DFT results

* hexagonal AlSn3Zr5 (P63/mcm): GGA-PBEsol fully quasi-harmonic average linear thermal expansivity at room temperature using the PBEsol functional 9.1 ×10⁻⁶ K⁻¹, magnitude ratio of negative to positive mode contributions to the CTE at room temperature (PBEsol) 0.0 %
* BeAlB (F-43m): PBEsol, fully quasi-harmonic fully quasi-harmonic average linear thermal expansivity at room temperature using the PBEsol functional 9.1 ×10⁻⁶ K⁻¹
* hexagonal B2GdRh3 (P6/mmm): GGA-PBEsol fully quasi-harmonic average linear thermal expansivity at room temperature using the PBEsol functional 10.4 ×10⁻⁶ K⁻¹, fraction of the positive expansion contribution compensated by NTE modes (mode Grüneisen parameter γ_i < 0) at room temperature, calculated with PBEsol 0.0 %
* rock-salt LaO: GGA-PBEsol fully quasi-harmonic average linear thermal expansivity at room temperature using the PBEsol functional 10.2 ×10⁻⁶ K⁻¹, fraction of the positive expansion contribution compensated by NTE modes (mode Grüneisen parameter γ_i < 0) at room temperature, calculated with PBEsol 1 %
* orthorhombic B4NiSc (Cmmm): GGA-PBEsol fully quasi-harmonic average linear thermal expansivity at room temperature using the PBEsol functional 7.7 ×10⁻⁶ K⁻¹, magnitude ratio of negative to positive mode contributions to the CTE at room temperature (PBEsol) 0.0 %
* tetragonal Au2Si2Y (I4/mmm): PBEsol, fully quasi-harmonic fully quasi-harmonic average linear thermal expansivity at room temperature using the PBEsol functional 14.4 ×10⁻⁶ K⁻¹
* orthorhombic C2Zr3 (Fddd): GGA-PBEsol fully quasi-harmonic average linear thermal expansivity at room temperature using the PBEsol functional 5.0 ×10⁻⁶ K⁻¹, magnitude ratio of negative to positive mode contributions to the CTE at room temperature (PBEsol) 0.0 %
* rhombohedral PSbThY (R3m): PBEsol, fully quasi-harmonic fully quasi-harmonic average linear thermal expansivity at room temperature using the PBEsol functional 8.5 ×10⁻⁶ K⁻¹